Computed values

Compound & Space group & Functional & Result \\
\hline
Br$_8$NpPuRb$_2$ & P$\bar{1}$, #2 & r²SCAN+rVV10 & electron density-of-states effective mass 14 m0; effective conduction band density of states (300 K) 1.3e+21 cm^-3; energy of the next same-spin conduction band above the lowest conduction band 0.08 eV; m$_{dh}$* 12 m0; N$_v$ at 300 K 1e+21 cm^-3; energy separation to the next valence band of the same spin 0.15 eV \\
C$_8$H$_{11}$BO$_4$ & P$\bar{1}$, #2 & r²SCAN+rVV10 & electron density-of-states effective mass 5.4 m0; effective conduction band density of states (300 K) 3.2e+20 cm^-3; energy distance from the lowest conduction band to the next 0.19 eV; hole eff. mass 5.1 m0; m$_{dh}$* 7.4 m0; N$_v$ at 300 K 5e+20 cm^-3 \\